Simulation summary

At the HSE06 level, K2SiP2 [Ibam] shows an electronic permittivity of 4.89, a refractive index of 2.21, a birefringence of 0.450, a reflectance below the gap of 0.142 and an electronic polarisability of 18.0 Å³ per formula unit. According to HSE06, CsTiBr3 [C2/m] has an electronic permittivity of 3.33, a refractive index of 1.82, a birefringence of 0.149, a reflectance below the gap of 0.085 and an electronic polarisability of 16.8 Å³ per formula unit. According to r2SCAN, La3ScAl2O9 [P-3m1] (remark: has imaginary modes) has an electronic permittivity of 4.70, a refractive index of 2.17, a birefringence of 0.004, a reflectance below the gap of 0.136, an electronic polarisability of 22.9 Å³ per formula unit and a highest polar longitudinal frequency of 798 cm-1. At the HSE06 level, BaGa2Te2Se2 [Cccm] shows an electronic permittivity of 6.23, a refractive index of 2.50, a birefringence of 0.448, a reflectance below the gap of 0.183 and an electronic polarisability of 34.1 Å³ per formula unit. According to r2SCAN, rubidium niobate (RbNbO3) [R3m] has an electronic permittivity of 4.68, a lowest optical vibration at Γ of 164 cm⁻¹ and a highest vibration at Γ, with the longitudinal shift of 780 cm⁻¹. According to HSE06, ZnSnWO6 [P-31c] has an electronic permittivity of 4.79, a refractive index of 2.19, a birefringence of 0.082, a reflectance below the gap of 0.139 and an electronic polarisability of 13.4 Å³ per formula unit. At the HSEsol level, wurtzite ZnO [P63mc] shows an electronic permittivity of 3.78. Experimentally, ZnO (P63mc) has an electronic permittivity of 3.75 (wurtzite). According to r2SCAN, Al2SiSe [I-42d] has an electronic permittivity of 8.94, an ionic permittivity of 2.83, a refractive index of 2.99, a birefringence of 0.056, a reflectance below the gap of 0.249 and an electronic polarisability of 16.2 Å³ per formula unit. At the HSE06 level, LiV3O8 [P21/m] shows an electronic permittivity of 4.66, a refractive index of 2.16, a birefringence of 0.458, a reflectance below the gap of 0.134 and an electronic polarisability of 17.7 Å³ per formula unit. At the HSE06 level, La3AuO6 [P2/m] shows an electronic permittivity of 4.46, a refractive index of 2.11, a birefringence of 0.245, a reflectance below the gap of 0.128 and an electronic polarisability of 19.9 Å³ per formula unit. At the r2SCAN level, Na3POS3 [Cmc21] shows an electronic permittivity of 3.30, an ionic permittivity of 4.50, a refractive index of 1.82, a birefringence of 0.164, a reflectance below the gap of 0.084 and an electronic polarisability of 16.8 Å³ per formula unit. According to r2SCAN, K3VO(CO3)(O2)2 [Cm] has an electronic permittivity of 2.55, an ionic permittivity of 4.12, a refractive index of 1.60, a birefringence of 0.028, a reflectance below the gap of 0.053 and an electronic polarisability of 15.6 Å³ per formula unit.